Simulation summary

formula	space group	functional	result
α-AlAgO₂	-	PBEsol+U+D3	volume of the unit cell (hexagonal axes) 130.5 Å³; number of atoms in the cell 12
AlGa₂Sb₃	No. 119	r2SCAN+rVV10	cell volume V 344.3 Å³; number of atoms in the cell 12
Ga₄InN₂As₃	No. 160	SevenNet-0 (machine-learned potential)	cell volume V (hexagonal axes, Z = 3) 597.3 Å³
Li2SiO3	Cmc21	r2SCAN meta-GGA	cell volume (24 atoms) 234.5 Å³
NbBi₂KO₆	No. 146	DFT (PBEsol)	unit cell volume (hexagonal axes) 469.4 Å³; number of formula units Z 3
AuF	No. 141	DFT (PBEsol)	unit cell volume 294.9 Å³; number of atoms in the cell 16
CrIr2	Fmmm	HSE06 hybrid DFT	cell volume 157.0 Å³; number of formula units Z 4
inverse Heusler CoMn₂Si	-	r2SCAN meta-GGA	cell volume (Z = 4) 179.2 Å³
YMn3Co	R-3m	DFT (PBE)	unit cell volume (hexagonal axes, 45 atoms) 726.7 Å³
Au₅Ta	No. 123	HSEsol+SOC	unit-cell volume 100.9 Å³; number of atoms in the cell 6
PmRh₆BBi	No. 216	r2SCAN meta-GGA	cell volume 552.6 Å³; number of atoms in the cell 36
Zn₂Hg₂CdTe₅	No. 119	Stillinger-Weber (force field)	unit cell volume 630.1 Å³; number of formula units Z 2; volume per atom 31.50 Å³
NiMgGe₂	No. 63	MACE-MPA-0 (machine-learned potential)	volume of the unit cell 274.3 Å³; number of atoms in the cell 16
delafossite InAgO₂	No. 166	r2SCAN meta-GGA	unit-cell volume (hexagonal axes) 177.7 Å³; number of formula units Z 3
VNb₂S₄	No. 9	r2SCAN+rVV10	volume of the conventional unit cell (Z = 4) 485.0 Å³
ThNF	No. 166	r2SCAN meta-GGA	volume of the unit cell (hexagonal axes) 282.8 Å³; number of formula units Z 6
CdHgTe₂	No. 115	r2SCAN+rVV10	unit cell volume 138.6 Å³; number of atoms in the cell 4; volume per atom 34.66 Å³
TlMgSm	No. 189	r2SCAN meta-GGA	cell volume (9 atoms) 236.7 Å³
NO₃I	No. 4	r2SCAN+D4	conventional cell volume (10 atoms) 181.2 Å³
LaSc2NO2	P-3m1	r2SCAN meta-GGA	volume of the conventional unit cell 77.41 Å³; number of formula units Z 1
Mg₄Sc₅	No. 139	r2SCAN meta-GGA	conventional cell volume (18 atoms) 430.6 Å³
LiCaBi2I	P4/nmm	r2SCAN+rVV10	cell volume V (Z = 2) 290.0 Å³
rock-salt HfC	No. 225	DFT (PBEsol)	conventional cell volume (Z = 4) 98.50 Å³
Mo₄YN₅	No. 123	r2SCAN+rVV10	cell volume V 116.8 Å³; number of formula units Z 1
MgRbPO₄	No. 33	r2SCAN+rVV10	cell volume 434.8 Å³; number of atoms in the cell 28
AlNaH₄	No. 88	r2SCAN+rVV10	unit cell volume (Z = 4) 263.5 Å³; volume per atom 10.98 Å³
AlCuGeS₄	No. 82	r2SCAN+D4	volume of the unit cell (Z = 2) 280.8 Å³
Ta₂TiSi₂C₅	No. 156	DFT-LDA	unit cell volume 119.9 Å³; number of formula units Z 1
PbGeSi₁₄	No. 111	PET-MAD-S 1.6 (machine-learned potential)	unit-cell volume (Z = 1) 341.3 Å³
ScRh3B2	P6/mmm	r2SCAN meta-GGA	cell volume 75.30 Å³; number of formula units Z 1; volume per atom 12.55 Å³
C₁₇H₅₀Br	No. 1	r2SCAN+rVV10	cell volume 611.3 Å³; number of atoms in the cell 68
NiGe	No. 198	r2SCAN meta-GGA	volume of the conventional unit cell 102.0 Å³; number of formula units Z 4